Crystal; Space group; Theory; Electron effective mass for density of states calculations [m₀]; Effective density of states in the conduction band at 300 K [cm⁻³]; Spacing of the two lowest conduction bands in the spin channel of the CBM [eV]; Hole effective mass m_p* [m₀]; Density of states effective mass of holes [m₀]; Effective valence band density of states (300 K) [cm⁻³]
PaI2Br; Imm2; r2SCAN+rVV10; 2.9; 1.2e+20; 0.00; 34; 19; 2e+21
LaMgFeSnO6; Pc; r2SCAN+U; 21; 2.4e+21; 0.00; 3.9; 3.8; 1.8e+20
YW2MoO8; P2/c; r2SCAN+U; 5.6; 3.3e+20; 0.00; 12; 12; 1.1e+21
ZnMnF4; Pnc2; r2SCAN+U; 0.49; 8.6e+18; 2.48; 14; 16; 1.6e+21